vdW-DF-cx run on Rb₂Sr₈Te₉ (#166) finished: conventional cell volume (hexagonal axes) = 2152 Å³, number of formula units Z = 3, volume per atom = 37.76 Å³
SevenNet-0 (machine-learned potential) run on Ag₂Co₇Sn₂Bi (#156) finished: conventional cell volume (Z = 1) = 175.0 Å³, volume per atom = 14.58 Å³
DFT-PBEsol run on Ta₂NbV₃ (#166) finished: volume of the conventional unit cell (hexagonal axes) = 278.5 Å³, number of atoms in the cell = 18, volume per atom = 15.47 Å³
revTPSS run on LaCu₂ (#191) finished: unit cell volume (Z = 1) = 59.91 Å³
PET-OMat-S (machine-learned potential) run on AgCuAs2Te2 (Pmn21) finished: cell volume V = 330.0 Å³, number of atoms in the cell = 12, volume per atom = 27.50 Å³
DFT-r2SCAN run on lonsdaleite Si finished: unit cell volume = 80.46 Å³, number of atoms in the cell = 4
DFT-PBEsol run on Y₅AgS₄ (#12) finished: unit-cell volume = 423.0 Å³, number of formula units Z = 2
DFT-PBEsol run on AlYMg₂ (#225) finished: unit cell volume = 344.6 Å³, number of atoms in the cell = 16, volume per atom = 21.54 Å³